Calculated properties

Compound & Symmetry & Functional & Remark & Result \\
\hline
Ta3 Tl1 & P4/mmm & HISS & - & unit cell volume (4 atoms) 74.82 Å³ \\
Ir1 P3 Si3 & P1 & r²SCAN+rVV10 & - & unit cell volume 116.1 Å³; number of atoms in the cell 7; volume per atom 16.59 Å³ \\
Fe1 Mo1 Ni1 Pt1 & I$\bar{4}$m2 & EAM (force field) & - & unit cell volume 104.5 Å³; number of formula units Z 2; volume per atom 13.06 Å³ \\
Al5 Nb1 Ta1 Ti1 & P4/mmm & r²SCAN+rVV10 & - & unit cell volume 128.3 Å³; number of formula units Z 1 \\
Mg1 O2 Zn1 & P$\bar{4}$m2 & GGA-PBE & - & unit cell volume (4 atoms) 49.08 Å³ \\
Ca1 Fe2 Se4 & I422 & r²SCAN & - & unit cell volume (14 atoms) 342.7 Å³; volume per atom 24.48 Å³ \\
H6 Ir1 K1 Pb1 & P3m1 & PET-OMat-S (machine-learned potential) & doubtful: it relaxed to a cell whose proportions differ from the given one's by over 8% & unit cell volume 136.3 Å³; number of formula units Z 1 \\
Al4 S1 Se1 Te2 & P3m1 & PET-OMat-S+D3(BJ) (machine-learned potential) & - & unit cell volume 212.7 Å³; number of formula units Z 1 \\
ZnGa2Se4 & Fd-3m & HSE & - & unit cell volume 1227 Å³; number of atoms in the cell 56; volume per atom 21.91 Å³ \\
S2 Sn1 Ta1 & P$\bar{6}$m2 & r²SCAN & - & unit cell volume (4 atoms) 84.00 Å³; volume per atom 21.00 Å³ \\
Gd1 O3 Sc1 & P3m1 & MACE-MPA-0+D3(BJ) (machine-learned potential) & - & unit cell volume (Z = 1) 63.27 Å³ \\
Bi1 Sn2 Sr1 & R$\bar{3}$m & r²SCAN+rVV10 & - & unit cell volume (hexagonal axes) 1092 Å³; number of formula units Z 9 \\